Crystal	Space group	System	Method	Remark	Result
Sr4BiNTe	I4mm, No. 107	conduction electrons	r2SCAN + SOC	The undoped crystal's own electrons and holes change the coefficient by 10 μV/K or more up to 10¹⁸ per cm³ at 900 K, and the second set's often at heavier doping and lower temperature too. Those values hang on the gap, and on giving electrons and holes the same relaxation time. r2SCAN usually makes a gap too narrow. HSE06 gives these bands a gap of 0.94 eV	Seebeck coefficient at 600 K and a carrier concentration of 1e+18 cm⁻³ -460 μV K⁻¹; Seebeck coefficient at 600 K and a carrier concentration of 1e+19 cm⁻³ -267 μV K⁻¹; Seebeck coefficient at 600 K and a carrier concentration of 1e+20 cm⁻³ -106 μV K⁻¹
sulvanite-type Cu3TaSe4	-	conduction electrons	HSE06 + SOC	-	Seebeck coefficient at 600 K and a carrier concentration of 1e+18 cm⁻³ -704 μV K⁻¹; Seebeck coefficient at 600 K and a carrier concentration of 1e+19 cm⁻³ -506 μV K⁻¹; Seebeck coefficient at 600 K and a carrier concentration of 1e+20 cm⁻³ -308 μV K⁻¹; Seebeck coefficient at 600 K and a carrier concentration of 1e+21 cm⁻³ -118 μV K⁻¹